First-principles data

We ran HSE06+SOC on the interface of SiGe (Ge fraction 0.3125) with SiGe (Ge fraction 0.125), (001) orientation, at the in-plane lattice constant of Si and found that its conduction band discontinuity ΔE_c (positive if higher in Si0.875Ge0.125) is -0.0682 eV, its valence band discontinuity ΔE_v (positive if higher in Si0.6875Ge0.3125) is 0.194 eV, its theoretical band gap E_g of Si0.6875Ge0.3125 is 0.896 eV and its theoretical band gap E_g of Si0.875Ge0.125 is 1.02 eV. We ran DFT-PBEsol on Ga1 Hf3 Rh6 Zn2 in No. 71 (at 10 GPa) and found that its theoretical bandgap energy is 0.00 eV. When the γ-Ge3N4 (100) surface is calculated with DFT (r2SCAN), the E_surf is 1.92 J/m². We ran DFT (r2SCAN) on Cu5 Sn1 in No. 12 and found that its DOS within ~0.2 eV of E_F is 0.256 states/eV per atom.